Calculated properties

BiO4Sc (space group P2/c) by r²SCAN → unit cell volume 151.4 Å³, number of formula units Z 2
CuO2Pt (space group Pmmm) by PBE → unit cell volume 49.24 Å³, number of atoms in the cell 4